Computed values

At the DFT (PBE) level, CaMn2Ge2 (space group #139) (remark: other calculations of this phase find no net moment) shows a total magnetic moment of 4.31 μB per formula unit.
At the r2SCAN+rVV10 level, K5Cu2Cl8 (space group #71) (remark: the magnetic order is undecided) shows a magnetic moment of 1.00 μB/formula unit.
At the DFT (r2SCAN) level, Ba3Pt2 (space group R-3) shows a magnetic moment of 0.00 μB/formula unit.
At the r2SCAN0 level, TlCdZrF7 (space group #63) shows a net magnetic moment of 0.00 μB per formula unit.
At the DFT (r2SCAN) level, Th2RhSiP (space group #194) shows a magnetic moment of 0.00 μB/formula unit.
According to PBEsol+SOC, LuMn2O6 (space group #162) (remark: another spin order may be lower) has a total magnetization per formula unit of 5.00 μB.
At the DFT (r2SCAN) level, Ca(NH2)2 (space group #141) shows a total magnetization per formula unit of 0.00 μB.
According to DFT (r2SCAN), FePd (space group #166) has a total magnetization per formula unit of 3.35 μB.
According to r2SCAN+rVV10, In15AlN16 (space group I-43m) has a magnetic moment per formula unit of 0.00 μB.
At the DFT (r2SCAN) level, Cd4O3Se (space group #121) shows a net moment of 0.00 μB/formula unit.
According to DFT (PBE), CaLuPd2 (space group Fm-3m) has a total spin moment of 0.00 μB/formula unit.
According to DFT (PBE), CoCu (space group #12) (remark: another spin order may be lower) has a net magnetic moment of 1.59 μB/formula unit.
At the DFT (r2SCAN) level, Rb2CoMnO4 (space group #82) shows a magnetic moment of 0.00 μB/formula unit.
According to r2SCAN+rVV10, Ag2TeS3 (space group #9) has a total magnetization per formula unit of 0.00 μB.
At the r2SCAN+rVV10 level, NiBTe3 (space group P-3) shows a total spin moment of 0.00 μB per formula unit.
According to DFT (LDA), VCo2Pb (space group #225) (remark: another spin order may be lower) has a total magnetic moment per formula unit of 2.64 μB.
According to r2SCAN+rVV10, Na2Y2Cd3 (space group #139) has a net magnetic moment of 0.00 μB per formula unit.
According to DFT (r2SCAN), Li2FeO3 (space group R-3c) has a magnetic moment of 0.00 μB per formula unit.
At the DFT (r2SCAN) level, Be3CrN4 (space group Pmn21) shows a total spin moment per formula unit of 0.00 μB.
According to r2SCAN+U, PbMo(BO3)2 (space group #148) has a total magnetization per formula unit of 2.0 μB.
According to DFT (r2SCAN), LaBiMg6O9 (space group #2) has a net magnetic moment of 0.00 μB/formula unit.
At the hybrid DFT (HSE06) level, TbSBr (space group #59) (remark: not the ground state) shows a net moment per formula unit of 6.0 μB.
At the DFT (PBEsol) level, ScMgZrNb2Al5 (space group #166) shows a total magnetic moment of 0.00 μB per formula unit.
At the PBE+U level, K2CoC2O6 (space group #43) (remark: another spin order may be lower) shows a total magnetic moment per formula unit of 3.00 μB.
At the DFT (r2SCAN) level, BaCrHO2 (space group #38) shows a total magnetic moment per formula unit of 0.00 μB.
At the DFT (r2SCAN) level, BaInP (space group #62) shows a total magnetic moment per formula unit of 0.00 μB.
According to hybrid DFT (HSE06), zinc-blende MnSe (space group F-43m) (remark: not the ground state) has a total spin moment of 5.00 μB/formula unit.
According to hybrid DFT (HSE06), NaLiSiF6 (space group #149) has a net magnetic moment of 0.00 μB per formula unit.
At the DFT (r2SCAN) level, Tl3ScF6 (space group P21/c) shows a total magnetic moment per formula unit of 0.00 μB.
According to DFT (r2SCAN), Mg3TiNi2 (space group #227) has a total magnetic moment of 0.00 μB/formula unit.
According to DFT (PBEsol), CuMnSeTe (space group #8) has a magnetic moment per formula unit of 0.00 μB.
According to TPSS, TiHf2NbO8 (space group #35) (remark: another spin order may be lower) has a total spin moment of 1.02 μB per formula unit.